Calculated properties

r2SCAN meta-GGA run on gallium vanadate (GaVO4) (Cmcm) finished: lowest optical phonon frequency at Γ (imaginary shown as negative) = 157.7 cm^-1, mean clamped-ion dielectric constant = 4.141, long-wavelength index of refraction (isotropic average) = 2.035
r2SCAN+rVV10 run on Ac3AuS7Si (P6_3) finished: actinium electric field gradient (V_zz) = 17.2 ×10²¹ V/m², electric field gradient asymmetry η at the actinium nucleus = 0.98, silicon electric field gradient (V_zz) = -0.80 ×10²¹ V/m², electric field gradient asymmetry η at the silicon nucleus = 0.00
r2SCAN meta-GGA run on Zr4GeN2S (P-6m2) finished: mean atomic volume = 15.4 Å³ per atom
r2SCAN meta-GGA run on Al2FeIr3 (P4/mmm) finished: DOS at E_F with SOC = 0.23 per eV per atom, E_coh (SOC) = 5.89 eV/atom
r2SCAN+rVV10 run on InNaRb2Sb2 (Ibam) finished: distance to the convex hull = 0.0 meV atom⁻¹, cohesive energy = 2.45 eV/atom, density = 4.24 g/cm^3, formation enthalpy with spin-orbit coupling = -0.615 eV/atom
r2SCAN meta-GGA run on Zr3Mn2Ni (P4/mmm) finished: mean atomic volume = 18.0 Å³ per atom
r2SCAN meta-GGA run on Fe3Co (P-1) (remark: metallic, and in good metals electrons carry most of the heat) finished: K/μ = 1.93, speed of longitudinal sound waves = 6.37 km s⁻¹, v_t = 3.53 km s⁻¹, average acoustic velocity = 3.93 km s⁻¹, Debye temp. = 518 K, minimum phonon thermal conductivity = 1.5 W m-1 K-1
r2SCAN+U run on F6KMoRb2 (Fm-3m) finished: net spin moment = 0.30 μB per atom